Simulation summary

Cd5OS4 (space group I-4m2) was studied in PBEsol, where its E_form equals -0.69 eV per atom. Within r2SCAN0, BaMgO2 (space group P3121) is found to have an E_form of -2.83 eV per atom.